Calculated properties

With r²SCAN+rVV10, we obtain for La2GeI2 (space group R-3m) an average phonon frequency of the La atoms of 104 1/cm, an average phonon frequency of the Ge atoms of 137 1/cm and an average phonon frequency of the I atoms of 74 1/cm. Calculations on TiNbS4 (space group No. 12) with r²SCAN+rVV10 yield a reflectance at 450 nm of 23 %, a reflectance at 550 nm of 38 %, a reflectance at 633 nm of 40 % and a reflectance at 650 nm of 40 %. With hybrid DFT (HSE06), we obtain for Ag2MgGaF7 weberite (110) (terminated by half a plane of F over F and F, from the bulk band edges) a surface electron affinity of 4.11 eV. Calculations on a V(110) contact to Bi2Se3 monolayer with r²SCAN+rVV10 with HSE06 band edges (remark: the sheet didn't stay whole; this method failed a lab check: a barrier's change between two contacts, against spectra) yield a hole Schottky barrier of 1.50 eV. With DFT (r2SCAN), we obtain for Ba3Sr6Ag (space group No. 11) an E_f of 0.00 eV per atom. With hybrid DFT (HSE06), we obtain for CdSb2F8 (space group No. 12) a calculated energy gap of 5.44 eV. Calculations on Am2GeMoO8 (space group I-4) with DFT (r2SCAN) yield an E_f of -2.62 eV per atom. With hybrid DFT (HSE06), we obtain for a Zn-on-Sc antisite in ZnSc2O4 spinel (remark: further charges may be stable) a (0/1-) acceptor level above the valence band of 0.72 eV and a (0/1-) acceptor level below the conduction band of 4.16 eV. Calculations on Zr2MoAg (space group P4/mmm) with DFT (r2SCAN) yield a volume of 19.4 Å³ per atom. With DFT (r2SCAN), we obtain for AgNi2IO6 (space group R3) (remark: not the ground state) a K0 of 142 GPa. Calculations on Au2AgAl (space group No. 123) with DFT (PBEsol) yield a minimum optical phonon frequency ω_min at the Γ point (imaginary modes negative) of 63.20 1/cm. With r²SCAN+rVV10, we obtain for HfSeS (space group No. 11) a first-neighbor distance r(Hf–S) of 2.54 Å and a first-neighbor distance r(Hf–Se) of 2.66 Å. Calculations on silver metasilicate (space group No. 19) (for T = 300 K) with DFT (r2SCAN) yield a 50% quantile of the κL-weighted phonon frequency distribution of 42 1/cm and a 90% quantile of the κL-weighted phonon frequency distribution of 424 1/cm. With HSE06 + spin-orbit coupling, we obtain for electrons in Ga2AlSb3 (space group I-4m2) an absolute Seebeck coefficient S(T = 900 K) at doping level N = 1e+18 cm⁻³ of -597 μV/K, an absolute Seebeck coefficient S(T = 900 K) at doping level N = 1e+19 cm⁻³ of -408 μV/K, an absolute Seebeck coefficient S(T = 900 K) at doping level N = 1e+20 cm⁻³ of -220 μV/K and an absolute Seebeck coefficient S(T = 900 K) at doping level N = 1e+21 cm⁻³ of -92 μV/K. Calculations on bismuth tetratitanate (space group No. 12) (ε_biax = -2% in the (001) plane) with DD-r²SCANH yield a calculated energy gap of 3.93 eV. As measured, unstrained Bi2Ti4O11 (monoclinic, C2/c) has an optical gap of 3.24 eV (powder, UV-Vis diffuse reflectance). With r²SCAN+U, we obtain for BaLaFeO4 (space group No. 62) an energy above the convex hull of 2 meV/atom and a ρ of 6.26 g/cm^3.